First-principles data

crystal	space group	theory	remark	energy of mixing from V2Ir3Al and V2Ir3In in the P4/mmm structure [meV/atom]
V4Ir6AlIn	I4/mmm	r²SCAN	doubtful: the cell and its end members may not have kept one structure	36.01